DFT results

Compound	Symmetry	Case	measured	Functional	Result
wurtzite ZnO	P63mc	-	C33 = 211 GPa, C44 = 44 GPa (hexagonal), Poisson's ratio = 0.34, longitudinal speed of sound = 6.4 km/s (zincite), transverse speed of sound = 2.95 km/s (zincite), Debye temperature = 400 K (wurtzite, 300 K)	PBEsol	single-crystal elastic constant C33 213.3 GPa; single-crystal elastic constant C44 36.26 GPa; Poisson's ratio (Hill) 0.372; polycrystalline longitudinal elastic wave velocity vl 5.925 km s⁻¹; transverse elastic wave velocity in the polycrystal 2.673 km s⁻¹; Debye temperature (elastic) 393.6 K
MgGeN2	R-3m	+0.8% uniaxial deformation along [0001]	-	PBEsol	single-crystal elastic constant C33 425.8 GPa; single-crystal elastic constant C44 124.8 GPa; strain energy 0.725 meV/atom; longitudinal stress in uniaxial tension (+) or compression (−) 3.353 GPa; Poisson's ratio (Hill) 0.191; polycrystalline longitudinal elastic wave velocity vl 8.483 km s⁻¹